First-principles data

Formula; Symmetry; Method; Remark; Total spin moment per formula unit [μB]
Hf4PdCu; #65; r2SCAN meta-GGA; -; 0.00
Ba2NiO2F2; #139; revTPSS; another spin order may be lower; 1.12
PbCuI3; #186; r2SCAN+rVV10; -; 0.00
La3Ni2N3; #139; r2SCAN meta-GGA; -; 0.00
RbTi2N3; #164; r2SCAN meta-GGA; -; 0.00
RbMgPS4; #23; r2SCAN+rVV10; -; 0.00
WCoFe6; #69; HSE06 hybrid DFT; "doubtful: it relaxed to a cell whose proportions differ from the given one's by over 8%; another spin order may be lower"; 18.28
HfAu; #129; r2SCAN meta-GGA; -; 0.00
Co3Ni; #139; r2SCAN meta-GGA; -; 6.21
PbF3; #148; DFT (PBE); -; 0.00
Nb4Fe2C; #227; DFT (PBE); other calculations of this phase find no net moment; 3.39
AgAuCl4; #140; DFT (PBE); -; 0.00
Ni3Fe; #187; WC; -; 4.34
Sr2SbVO6; Amm2; r2SCAN meta-GGA; another spin order may be lower; 0.75
Sc2Si9C9O4; #156; r2SCAN+rVV10; -; 0.00
Ti2AlSi3; Amm2; r2SCAN meta-GGA; -; 0.00
HfRuSi; Ima2; r2SCAN meta-GGA; -; 0.00
SrMn2PtTe6; C2/m; r2SCAN meta-GGA; the magnetic order is undecided; 0.00
HfPdAs; #62; r2SCAN meta-GGA; -; 0.00
HfTi2O6; P21/c; r2SCAN+rVV10; -; 0.00
Li19Zr9CN17; Cm; r2SCAN meta-GGA; -; 0.00
Mg2Gd2AlSi4; #64; PBE+U; another spin order may be lower; 14.21
HfZrOsCo; #216; WC; another spin order may be lower; 1.00
CrCo2BSi; #63; DFT (PBE); -; 0.00
MgRh2CoC; #123; DFT (PBEsol); other calculations of this phase find no net moment; 0.86
LiMnPd14S16; #8; r2SCAN meta-GGA; -; 0.00
CrMoC2; R-3m; DFT-LDA; another spin order may be lower; 1.47
Na2Pb(OH)6; #148; r2SCAN+rVV10; -; 0.00
TaCl3; #12; DFT (PBEsol); -; 0.00
ZrVSe2Te2; #10; revTPSS; another spin order may be lower; 1.28
CuF2; Pbca; HSEsol; not the ground state; 1.00
V17S32; #1; r2SCAN meta-GGA; -; 21.00